Computed values

At the r2SCAN meta-GGA level, CaMgAgGaSe4 in I-4, no. 82 shows a volume of the unit cell of 442.1 Å³ and a number of atoms in the cell of 16.
At the HISS level, Y10PN in P2/m, no. 10 shows a volume of the unit cell (Z = 1) of 356.9 Å³.
At the r2SCAN+rVV10 level, W2IrPt in Pmmm, no. 47 shows a volume of the unit cell of 59.79 Å³ and a number of formula units Z of 1.
According to DFT-LDA, Cr6ZnGeC2 in P4/mmm, no. 123 has a volume of the unit cell (10 atoms) of 107.4 Å³.
At the GGA-PBEsol level, Ti5Mo6Cu in Immm shows a volume of the unit cell (24 atoms) of 358.9 Å³.
According to PET-MAD-S 1.6 (machine-learned potential), Ir2B3 in C2/m, no. 12 has a volume of the unit cell of 202.4 Å³, a number of formula units Z of 4 and a volume per atom of 10.12 Å³.
According to r2SCAN meta-GGA, Y2O3 in P21/m has a volume of the unit cell of 274.1 Å³ and a number of atoms in the cell of 20.
At the PET-OMat-S+D3(BJ) (machine-learned potential) level, Al2InGaSe2S2 in P1 (remark: doubtful: it relaxed to a cell whose proportions differ from the given one's by over 8%) shows a volume of the unit cell (24 atoms) of 575.2 Å³.
At the MACE-MPA-0 (machine-learned potential) level, Hf4NiPd7Sn4 in P-43m, no. 215 shows a volume of the unit cell of 282.9 Å³ and a number of formula units Z of 1.
According to DFT-LDA, Mg3PtZn3Ge2 in P-62m has a volume of the unit cell (9 atoms) of 147.5 Å³.
At the GGA-PBEsol level, Na2Zn2BiAs in P-4m2, no. 115 shows a volume of the unit cell of 139.3 Å³, a number of atoms in the cell of 6 and a volume per atom of 23.22 Å³.
According to r2SCAN meta-GGA, Fe7Co24Pd in Pm-3m has a volume of the unit cell of 358.4 Å³ and a number of atoms in the cell of 32.
According to GGA-PBE, fcc elemental iron (remark: not the ground state) has a volume of the unit cell of 42.13 Å³ and a number of atoms in the cell of 4.
At the CHGNet 0.3.0 (machine-learned potential) level, germanium oxide in C2, no. 5 shows a volume of the unit cell (24 atoms) of 476.2 Å³.
At the r2SCAN+rVV10 level, La4SnBi2Te in I-4m2, no. 119 shows a volume of the unit cell (Z = 2) of 568.2 Å³.
At the r2SCAN+D3(BJ) level, Sc3GaN in P6_3/mmc, no. 194 shows a volume of the unit cell (Z = 2) of 168.7 Å³.